compound; space group; method; result
B2P3; Cm; HSE06 hybrid DFT; calculated E_gap 1.12 eV
Li2MnCl4; Fmmm; DFT (PBE); largest local spin magnetic moment μ_spin 4.382 μB